DFT (r2SCAN) gives Rh$_2$Mg$_9$Ca$_3$ (No. 71) a plasma frequency ω$_p$ of 4.02 eV, an RMS Fermi velocity of 5.17 ×10⁵ m/s, a figure of merit ρ$_{0λ}$ of 17.4 ×10⁻¹⁶ Ω m², a minimum plasma frequency of 3.75 eV, a maximum plasma frequency of 4.47 eV and a resistivity scaling figure of merit ρλ for the best axis of 14.3 ×10⁻¹⁶ Ω m².
DFT (r2SCAN) gives PdZr$_3$S (No. 63) an EFG V$_{zz}$ (S) of 0.98 ×10²¹ V/m², an EFG asymmetry parameter η at the S site of 0.46, a size of the S NMR quadrupolar coupling C$_Q$ of 1.64 MHz and a highest S NQR frequency of 0.848 MHz.
DFT (r2SCAN) predicts that BaSiF6 (R-3m) has an E(VB) − E(VB−1) of 0.44 eV.
DFT (r2SCAN) predicts that Cr$_2$Nb$_2$C$_3$ (No. 12) has a d(log moment)/d(log volume) of 2.52 and a bulk modulus of elasticity of 226 GPa.
r²SCAN+rVV10 gives HgCuTl$_2$Br$_5$ (No. 36) an E$_{hull}$ of 21 meV atom⁻¹, an atomisation energy per atom of 2.57 eV atom⁻¹, a ρ$_{calc}$ of 6.77 g/cm³ and a heat of formation with spin-orbit effects included of -0.637 eV atom⁻¹.
mTASK gives Ag$_2$SrSe$_2$ (No. 15) a directional harmonic mean hole mass ⟨1/m$_h$*⟩⁻¹ of 0.744 m_e.
DFT (r2SCAN) predicts that Rh$_2$NiS$_4$ (No. 12) has a modulus of rigidity of 48 GPa and a modulus of elasticity of 123 GPa.
hybrid DFT (HSE06) predicts that Re$_6$Fe$_7$ (No. 166) has a net magnetization of 1.71 μ_B/atom.